Computed values

Li₂Sr₂PSb (space group P6̄m2, no. 187) was studied in PET-OMat-S (machine-learned potential), where its energy of formation equals -0.9 eV/atom. IrGaAl₂ (space group Cmcm, no. 63) was studied in r²SCAN, where its energy of formation equals -0.5 eV/atom. Within WC, ScInNb₂O₈ (space group P2, no. 3) (m/n superlattice, m = 1, n = 1) (remark: doubtful: it includes the strain energy of another functional's geometry) is found to have an energy of formation of -2.7 eV/atom. Within mBEEF, CaAu₃SnGe (space group P6̄m2, no. 187) (remark: doubtful: it includes the strain energy of another functional's geometry) is found to have an energy of formation of -0.4 eV/atom. Within PET-OMAD-S (machine-learned potential), BaSrSn (space group F4̄3m, no. 216) is found to have an energy of formation of -0.6 eV/atom. Within r2SCAN+rVV10, iridium(III) sulfide (space group Pbcn, no. 60) is found to have an energy of formation of -0.5 eV/atom. In experiments on it, the formation enthalpy is -56 kcal/mol (298 K). Within r²SCAN, Mg₂IrSi₂ (space group C2/m, no. 12) is found to have an energy of formation of -0.5 eV/atom. Within r²SCAN, La₈Al₂Ge (space group C2/m, no. 12) is found to have an energy of formation of -0.3 eV/atom. Y₆MgZn₂ (space group Immm, no. 71) was studied in r²SCAN, where its energy of formation equals -0.2 eV/atom. Zr6PdBi2 (space group P-62m) was studied in r²SCAN, where its energy of formation equals -0.5 eV/atom. AuIn₄AlTe₈ (space group P4̄2m, no. 111) was studied in PBEsol, where its energy of formation equals -0.3 eV/atom. CsKMg2Sb2 (space group P4mm) was studied in PBEsol, where its energy of formation equals -0.6 eV/atom.